First-principles data

r2SCAN predicts that Fe2AlB2 (P4/mbm, no. 127) has a unit cell volume (Z = 2) of 88.00 Å³.
AM05 predicts that SrPbP (P-6m2, no. 187) has a unit cell volume (Z = 1) of 85.79 Å³.
PET-OMat-S (machine-learned potential) gives Sc2Se2Te (Immm, no. 71) a unit cell volume of 272.1 Å³ and a number of atoms in the cell of 10.
r2SCAN gives Ti3CrAl2 (Cmmm, no. 65) a unit cell volume (Z = 4) of 365.3 Å³.